Calculated properties

## Ba3LaIrO6 (space group R-3c), electrons
HSE06+SOC results
Seebeck coefficient at 600 K and a carrier concentration of 1e+18 cm⁻³: -633 μV K⁻¹
Seebeck coefficient at 600 K and a carrier concentration of 1e+19 cm⁻³: -435 μV K⁻¹
Seebeck coefficient at 600 K and a carrier concentration of 1e+20 cm⁻³: -240 μV K⁻¹
Seebeck coefficient at 600 K and a carrier concentration of 1e+21 cm⁻³: -75 μV K⁻¹

## Li₂Nb₄O₁₁ (space group C2/c)
HSE06 results
calculated E_gap: 4.21 eV

## C₁₂H₁₂N₆O₄ (space group P1̄)
r2SCAN+rVV10 results
hole effective mass at 9° from the b axis: 5.5 m0
hole effective mass m_h* at 9° from the (100) normal: 27 m0
hole mass 8° off the c-axis: 42 m0

## Ba₂SrWO₆ (space group C2/m), La_Ba
HSE06 results
remark: further charges may be stable
E(+1/0) - E_VBM: 3.98 eV
donor ionization energy (+1/0): 0.32 eV

## HfZrCO (space group R3m)
r²SCAN results
Fermi-level DOS projected onto Hf 5d orbitals (per eV per Hf atom): 0.32
Fermi-level DOS projected onto Zr 4d orbitals (per eV per Zr atom): 0.49
Fermi-level DOS projected onto C 2p orbitals (per eV per C atom): 0.058
Fermi-level DOS projected onto O 2p orbitals (per eV per O atom): 0.072

## Li3Cr3GeO8 (space group R-3m)
r2SCAN+U results
electron effective mass m*: 2.90 m0

## LaNi₄Cu₈ (space group I4/mmm)
r²SCAN results
worst-axis resistivity scaling figure of merit ρ_0 × λ: 15.4 ×10⁻¹⁶ Ω m²

## CuSbTeO₆ (space group P3̄1c)
r²SCAN results
NN Te–O separation: 1.96 angstrom
NN Sb–O separation: 2.01 angstrom
NN Cu–O separation: 2.26 angstrom